Calculated properties

According to r2SCAN+rVV10 shifted to the HSE06 gap, CsNaZnTe2 in C2/c has a refractive index at 589 nm (perpendicular to the bc plane) of 2.40, a refractive index at 589 nm (along b) of 2.43 and a refractive index at 589 nm (along c) of 2.51.